Calculated properties

Sr4Ni4Sb3AsN2 (P1, triclinic) by HSE (remark: doubtful: it includes the strain energy of another functional's geometry) → energy relative to the composition-weighted average of Sr2Ni2As2N and Sr2Ni2Sb2N in their C2/m forms 9.696 meV atom⁻¹